Simulation summary

DFT (r2SCAN) predicts that Rh2MgCaO5 (No. 194) has a unit cell volume (Z = 2) of 200.9 Å³ and a volume per atom of 11.16 Å³.

MS2 predicts that zinc-blende ZnS (F-43m) has a unit cell volume of 156.9 Å³ and a number of formula units Z of 4.

DFT (r2SCAN) predicts that AlCu14Sc (No. 123) has a conventional cell volume (Z = 1) of 195.2 Å³.

DFT (r2SCAN) gives TlLi5S4 (No. 166) a unit cell volume (hexagonal axes, Z = 6) of 1125 Å³.

SevenNet-l3i5 (machine-learned potential) gives ScGaO3 (No. 12) a volume of the unit cell (Z = 4) of 243.2 Å³ and a volume per atom of 12.16 Å³.

DFT (r2SCAN) gives CoV6P (No. 200) a cell volume (8 atoms) of 98.88 Å³.

DFT (r2SCAN) gives Ta3Ni (Pm-3n) a unit cell volume (Z = 2) of 129.9 Å³.

DFT (r2SCAN) gives Rb2FeAl3 (P-1) a conventional cell volume of 1888 Å³ and a number of formula units Z of 8.

DFT (r2SCAN) gives InMg2SbO6 (No. 146) a cell volume V (hexagonal axes, Z = 3) of 336.3 Å³.

r2SCAN+D4 gives BiAsSe3 (No. 14) a unit cell volume of 552.2 Å³ and a number of atoms in the cell of 20.

DFT (LDA) predicts that Ga3P3H2 (No. 160) has a unit cell volume (hexagonal axes) of 397.7 Å³ and a number of formula units Z of 3.

MS1 gives ordered Cd0.75Zn0.25S (No. 160) a volume of the conventional unit cell (hexagonal axes) of 582.0 Å³, a number of atoms in the cell of 24 and a volume per atom of 24.25 Å³.